DFT results

Crystal & Space group & Functional & Result \\
\hline
ScAlBr$_{6}$ & R-3, No. 148 & DFT-PBE & unit cell volume (hexagonal axes) 674.6 Å³; number of formula units Z 3 \\
Ga$_{4}$SbP$_{4}$As & R3m, No. 160 & DFT (LDA) & conventional cell volume (hexagonal axes) 661.8 Å³; number of formula units Z 3 \\
Ta$_{2}$N & P6$_{3}$/mmc, No. 194 & DFT-r2SCAN & cell volume 80.34 Å³; number of atoms in the cell 6; volume per atom 13.39 Å³ \\
PbZrO4 & I41/a & DFT-r2SCAN & volume of the conventional unit cell (24 atoms) 292.3 Å³ \\
TaWC & Cm, No. 8 & DFT-r2SCAN & unit cell volume 234.9 Å³; number of formula units Z 6 \\
La$_{8}$Pt$_{2}$Se$_{2}$Te$_{3}$S & C2/m, No. 12 & DFT-PBEsol & cell volume V 931.8 Å³; number of formula units Z 2; volume per atom 29.12 Å³ \\
AuBe5-type ZrNi$_{5}$ & F-43m, No. 216 & r2SCAN+D3 & conventional cell volume 289.2 Å³; number of atoms in the cell 24; volume per atom 12.05 Å³ \\
HfTe$_{5}$ & Cmcm, No. 63 & r2SCAN+rVV10 & unit cell volume 807.1 Å³; number of atoms in the cell 24 \\
CoNiCu$_{3}$Al$_{5}$ & P4mm, No. 99 & MACE-MPA-0 (machine-learned potential) & cell volume V (10 atoms) 125.1 Å³ \\
LiPt & P-6m2, No. 187 & DFT-r2SCAN & unit cell volume (2 atoms) 27.49 Å³; volume per atom 13.75 Å³ \\
CrFeIr$_{2}$ & Pmm2, No. 25 & DFT-r2SCAN & volume of the unit cell (Z = 1) 49.99 Å³ \\
Sr$_{2}$HfZrO$_{6}$ & P4/m, No. 83 & DFT-r2SCAN & cell volume 138.1 Å³; number of formula units Z 1 \\
BaSr$_{2}$Sc$_{4}$O$_{9}$ & R-3m, No. 166 & SevenNet-0 (machine-learned potential) & volume of the unit cell (hexagonal axes) 692.3 Å³; number of formula units Z 3 \\
La$_{2}$O$_{2}$BrCl & P4mm, No. 99 & DFT-r2SCAN & unit-cell volume 124.4 Å³; number of formula units Z 1; volume per atom 20.74 Å³ \\
SrTh$_{2}$I$_{6}$ & C2/m, No. 12 & r2SCAN+rVV10 & unit cell volume 713.0 Å³; number of atoms in the cell 18; volume per atom 39.61 Å³ \\
MnNi$_{2}$P$_{2}$ & P2$_{1}$/m, No. 11 & r2SCAN+rVV10 & cell volume V (Z = 2) 137.1 Å³ \\